Computed values

r2SCAN+U gives Sr2V3O9 (space group Cc) a unit cell volume of 740.9 Å³, a number of atoms in the cell of 56 and a volume per atom of 13.23 Å³.
PET-OMat-S (machine-learned potential) gives TaNb₄Si₃ (space group I4/mcm) a unit cell volume (Z = 4) of 519.8 Å³.
r2SCAN+rVV10 gives needle-like SrHfSe3 (space group Pnma) a unit cell volume (20 atoms) of 509.2 Å³ and a volume per atom of 25.46 Å³.
r2SCAN meta-GGA predicts that GdFeNiCu (space group R3m) has a unit cell volume (hexagonal axes, 36 atoms) of 556.9 Å³.
r2SCAN meta-GGA predicts that Ca₃YO₄ (space group P-31m) has a unit cell volume (Z = 2) of 253.0 Å³.
r2SCAN+rVV10 predicts that ThSbN (space group P4/nmm) has a unit cell volume of 137.5 Å³ and a number of formula units Z of 2.
r2SCAN meta-GGA gives Lu(BH4)3 (space group Fm-3c) a unit cell volume (128 atoms) of 1245 Å³ and a volume per atom of 9.730 Å³.
PET-OMat-S (machine-learned potential) gives Y2AuGe (space group Amm2) a unit cell volume of 191.6 Å³ and a number of atoms in the cell of 8.
r2SCAN meta-GGA gives Hf₂Mo₃Re (space group P6₃/mmc) a unit cell volume (Z = 2) of 212.9 Å³ and a volume per atom of 17.74 Å³.
r2SCAN+U gives CoNbF₆ (space group P-1) a unit cell volume of 110.6 Å³ and a number of atoms in the cell of 8.
r2SCAN meta-GGA predicts that Y₂ZnRuO₆ (space group P2₁2₁2₁) has a unit cell volume of 995.2 Å³ and a number of formula units Z of 8.
r2SCAN meta-GGA predicts that Hf₃NbC₂N₂ (space group Pmm2) has a unit cell volume of 94.35 Å³, a number of atoms in the cell of 8 and a volume per atom of 11.79 Å³.
HSE06 hybrid DFT gives Na4GaBr5 (space group C2/m) a unit cell volume of 559.9 Å³ and a number of formula units Z of 2.
PET-OMat-S (machine-learned potential) gives Ni₂AgCuAl₄ (space group Pmm2) a unit cell volume (Z = 1) of 110.3 Å³ and a volume per atom of 13.79 Å³.
r2SCAN meta-GGA predicts that Ba3AlSnF5 (space group R-3m) has a unit cell volume (hexagonal axes, Z = 6) of 1334 Å³.
r2SCAN meta-GGA predicts that Sc₃Pt₂Ga₃ (space group P-62m) has a unit cell volume (8 atoms) of 145.7 Å³.
SCAN predicts that NbV₂S₃ (space group R32) has a unit cell volume (hexagonal axes, 18 atoms) of 253.6 Å³.
DFT-LDA predicts that α-silver gallium oxide (space group R-3m) has a unit cell volume (hexagonal axes, Z = 3) of 138.6 Å³.
PET-OMAD-S+D3(BJ) (machine-learned potential) predicts that AlIn3Sb4 (space group P-43m) has a unit cell volume of 255.7 Å³, a number of atoms in the cell of 8 and a volume per atom of 31.96 Å³.
r2SCAN+rVV10 predicts that scandium carbodiimide (Sc₂(CN₂)₃) (space group C2/m) has a unit cell volume of 281.8 Å³, a number of formula units Z of 2 and a volume per atom of 12.81 Å³.
r2SCAN meta-GGA predicts that La2Tm3Ru2 (space group P-1) has a unit cell volume of 373.0 Å³ and a number of formula units Z of 2.
AM05 predicts that TiNbGe₂Si₂ (space group F222) has a unit cell volume (24 atoms) of 357.0 Å³.
rVV10 gives HfSn3SSe7 (space group P3m1) a unit cell volume (12 atoms) of 316.1 Å³.
r2SCAN meta-GGA predicts that YVSe₄ (space group I4₁/a) has a unit cell volume (24 atoms) of 604.2 Å³.